Calculated properties

At the G0W0@r2SCAN level, ZrSe2S (P21/m) shows an electron energy at the onset of rapid impact ionization from G0W0 of 4.88 eV, a calculated G0W0 band gap used for the impact ionization rates of 1.51 eV, a hole energy at the onset of rapid impact ionization from G₀W₀ of 3.9 eV and a hot-electron lifetime 15 eV above the conduction band edge (G0W0) of 0.59 fs.